Simulation summary

Crystal, Space group, System, Functional, Remark, Result
LiCeOTe, #129, -, r²SCAN, -, per-atom electron population of the occupied Te(5s) states 1.7; occupied Te 5s band center relative to the valence band maximum -11.42 eV; per-atom electron population of the occupied Te(5p) states 5.0; occupied Te 5p band center relative to the valence band maximum -2.92 eV
ScSbTe3, #160, temperature: 300, Boltzmann equation in r2SCAN+rVV10, -, "average lattice thermal conductivity at room temperature from the Boltzmann transport equation with r2SCAN 2.68 W/(m K); smallest eigenvalue of the κ_L tensor at room temperature (r2SCAN-BTE) 1.12 W/(m K); ratio of largest to smallest principal lattice thermal conductivity at room temperature from the phonon Boltzmann equation at the r²SCAN level 3.10; mean fractional phonon linewidth at room temperature from r²SCAN Boltzmann transport calculations 1.73 %; relative coherence contribution to the lattice thermal conductivity at room temperature (BTE, r2SCAN) 2.31 %"
Y2CuIn, #225, -, HISS, -, cell volume per atom 24 Å³/atom
Rh3Se8 in contact with ZnO (10-10), -, -, r2SCAN with HSE06 band edges, this method failed its lab check, Schottky barrier height for electrons 0.02 eV; Schottky barrier height for holes 2.48 eV